1. Mn<sub>4</sub>ScY (F-43m): r²SCAN density 5.19 g/cm³, energy above competing phases 8 meV/atom, cohesive energy 3.61 eV/atom, states at Fermi level 0.63 per eV per atom
2. Pt<sub>2</sub>Hf (P6<sub>3</sub>/mmc): GGA-PBE volume 17 Å³/atom